Calculated properties

Task: estimate the r2SCAN+U result for tetragonal NiTeO4 (P-421m).
Answer: average volume per atom 10.9 Å^3/atom

Task: estimate the vdW-DF3-opt2 result for monoclinic GeSbAsTe (Pm).
Answer: average volume per atom 26.5 Å^3/atom

Q: What does PBE give for orthorhombic HfVMo (Imma)?
A: The average volume per atom is 17.2 Å^3/atom.

Q: What does r2SCAN+D4 give for orthorhombic WO2I2 (tungsten diiodide dioxide) (Imm2)?
A: The average volume per atom is 24.8 Å^3/atom.